Compound, Symmetry, Functional, Remark, ΔH_mix relative to CaI2 (R-3m) and CaCl2 (R-3m) [meV/atom]
Ca4I5Cl3, Cm, DFT-LDA, doubtful: it includes the strain energy of another functional's geometry, 14.21